DFT results

| compound | space group | theory | result |
|---|---|---|---|
| Y₃Ag₂ | I4/mmm, no. 139 | DFT (r2SCAN) | C11 102 GPa; C12 40.7 GPa; C13 43.5 GPa; C33 96.0 GPa; C44 35.8 GPa; C66 32.3 GPa |
| Hf₄CN | Cmmm, no. 65 | rev-vdW-DF2 | density of states within about 0.2 eV of the Fermi energy 0.487 states/eV per atom |